## Bi3InSe6 (R3m, no. 160)
HSE06 results
HSE06 hole complexity factor: 0.9
smallest principal hole effective mass (HSE06): 0.36 mₑ
HSE06 hole effective mass along the heaviest direction: 0.38 mₑ
smallest HSE06 direct gap between the top two valence bands near the band edge: 0.34 eV
assured Nv*K* for holes (HSE06): 0.9
assured HSE06 hole DOS effective mass: 0.35 mₑ